According to DFT-r2SCAN, Fe12 P7 Yb2 in P-6 has a net magnetization of 0.0 μB/atom.